HSE06 predicts that actinium nitride (AcN) (Fm-3m) (remark: with spin-orbit coupling) has an energy relative to the most stable decomposition products of 31 meV atom⁻¹.

r²SCAN predicts that lithium titanium selenide (Li2Ti5Se8) (C2/m) has an energy relative to the most stable decomposition products of 11 meV atom⁻¹ and a D(EF) of 0.16 per eV per atom.